First-principles data

[PET-OMat-S+D3(BJ) (machine-learned potential)] CdHg2Zn3Se6 in Pmm2: cell volume = 309.5 Å³, number of formula units Z = 1, volume per atom = 25.79 Å³